DFT results

DFT (r2SCAN) gives Hf₃NbO₈ (hafnium niobium oxide) [Cmmm] (-1% [001] uniaxial strain) a first-shell Nb bond distance (max.) of 2.179 Å and a mean lateral strain ε_lat of 0.385 %.